{"compound": "Pt2TeSe2", "space_group": "R-3m", "method": "vdW-DF3-opt2", "total spin moment [μB/formula unit]": 0.00}
{"compound": "RbLiCl2", "space_group": "Cmcm", "method": "r2SCAN meta-GGA", "total spin moment [μB/formula unit]": 0.00}
{"compound": "GaSbSiSe2", "space_group": "P6_3mc", "method": "r2SCAN+rVV10", "total spin moment [μB/formula unit]": 0.00}
{"compound": "EuGa2", "space_group": "Immm", "method": "r2SCAN meta-GGA", "total spin moment [μB/formula unit]": 7.1}